Simulation summary

| Formula | Space group | Theory | Calculated bandgap [eV] |
|---|---|---|---|
| HfZrTiO6 | I4mm | LDA | 1.39 |
| Tl3MnSb2S6 | P-1 | HSE06 | 0.53 |